{"compound": "MoS2", "space_group": "P-6m2", "method": "vdW-DF3-opt2", "unit cell volume [Å³]": 58.34, "number of atoms in the cell": 3, "volume per atom [Å³]": 19.45}